At the PET-MAD corrected by r2SCAN, by thermodynamic integration level, Mg2Cu2ZnSi (space group Cmcm) shows an enthalpy of fusion from a DFT-corrected potential of 101.4 kJ/mol and a solid-to-liquid volume change predicted by a DFT-corrected ML potential of 9.5 %.

According to PET-MAD corrected by r2SCAN, by thermodynamic integration, BaCu8P4 (space group I4/m, no. 87) has an enthalpy of fusion from a DFT-corrected potential of 200 kJ/mol, a solid-to-liquid volume change predicted by a DFT-corrected ML potential of 8.0 % and a Tm of 1218 K.

According to PET-MAD corrected by r2SCAN, by thermodynamic integration, Mg2Ga (space group P-62c, no. 190) has an enthalpy of fusion from a DFT-corrected potential of 29.4 kJ/mol, a solid-to-liquid volume change predicted by a DFT-corrected ML potential of 5.7 % and a Tm of 786 K. Experiment gives it a melting point of 441 °C, or 714 K (incongruent).